Formula & Space group & Theory & Remark & net magnetic moment [μB per formula unit] \\
\hline
KBa7W8O32 & I-4 & r²SCAN & the magnetic order is undecided & 0.99 \\
tetragonal B$_4$C$_4$CaTh & P4/mnc & r²SCAN & - & 0.00 \\
orthorhombic Co$_5$GaMn$_6$ & Cmmm & GGA-PBEsol & - & 23.74 \\
rhombohedral Bi$_3$Na$_3$PaTe$_8$ & R$\bar{3}$m & r2SCAN+rVV10 & - & 0.00 \\
monoclinic Ga$_2$MgO$_4$ & P2$_1$/c & r2SCANh & - & 0.00 \\
cubic As$_4$O$_6$ & I$\bar{4}$3m & HSE06+D3 & - & 0.00 \\
Cs5I4Br & I4/m & HSE06 & - & 0.00 \\
AgTiTeO6 & C2/c & r²SCAN & - & 0.00 \\